Computed values

With r2SCAN+U, we obtain for a random alloy of LaV0.625Y0.375O3 (space group Pnma) a cell volume per atom of 13.4 A^3/atom.

With MACE-MPA-0 (machine-learned potential), we obtain for orthorhombic Ir₄Sc₃HfCa₂ (space group C222) a cell volume per atom of 22.0 A^3/atom.